DFT results

crystal & space group & functional & remark & result \\
\hline
monoclinic RbKTl2O2 & Cm & r2SCAN & without LO-TO splitting & highest phonon wavenumber at q = 0 (without LO–TO splitting) 371 cm^-1 \\
Li2SnGeSe4 & I-42m & DD-PBE0 & - & computed E_g^dir 1.915 eV \\